DFT results

- Sr6YFe(BO3)6 (R-3): r2SCAN+U shifted to the HSE06 gap static refractive index n(0) 1.75, electronic dielectric constant 3.06, n at 589 nm 1.77, long-wavelength refractive-index anisotropy 0.016, birefringence at 589 nm 0.017, Abbe number 41
- SrCaMnO4 (I4mm): r2SCAN+U shifted to the HSE06 gap static refractive index n(0) 2.20, electronic dielectric constant 4.86, n at 589 nm 2.34, long-wavelength refractive-index anisotropy 0.017, birefringence at 589 nm 0.023, direct optical absorption onset E_onset at 1 μm⁻¹ 2.67 eV
- monoclinic BiCl6Rb3 (P2_1/c, #14): r2SCAN shifted to the HSE06 gap with spin–orbit coupling static refractive index n(0) 1.76, electronic dielectric constant 3.09, n at 589 nm 1.81, long-wavelength refractive-index anisotropy 0.009, birefringence at 589 nm 0.011, Abbe number 18
- Cu2NiGeS4 (C2): r2SCAN shifted to the HSE06 gap static refractive index n(0) 3.41, electronic dielectric constant 11.6, n at 589 nm 2.85, long-wavelength refractive-index anisotropy 0.070, birefringence at 589 nm 0.152, direct optical absorption onset E_onset at 1 μm⁻¹ 1.44 eV
- Sr4PtZr3O12 (P-1): r2SCAN shifted to the HSE06 gap static refractive index n(0) 2.07, electronic dielectric constant 4.28, n at 589 nm 2.12, long-wavelength refractive-index anisotropy 0.014, birefringence at 589 nm 0.015, Abbe number 31
- monoclinic AgO6WZn2 (P2_1/c, #14): r2SCAN shifted to the HSE06 gap static refractive index n(0) 2.74, electronic dielectric constant 7.52, n at 589 nm 2.49, long-wavelength refractive-index anisotropy 0.668, birefringence at 589 nm 0.975, direct optical absorption onset E_onset at 1 μm⁻¹ 1.73 eV
- beta-quartz-type beryllium fluoride: r2SCAN shifted to the HSE06 gap static refractive index n(0) 1.30, electronic dielectric constant 1.68, n at 589 nm 1.30, long-wavelength refractive-index anisotropy 0.001, birefringence at 589 nm 0.001, Abbe number 150 [lab value: BeF2 (phase not stated): refractive index = 1.328 (at 589 nm)]
- K2Fe2O(BO3)2 (P321): r2SCAN+U shifted to the HSE06 gap static refractive index n(0) 1.68, electronic dielectric constant 2.83, n at 589 nm 1.72, long-wavelength refractive-index anisotropy 0.011, birefringence at 589 nm 0.018, Abbe number 27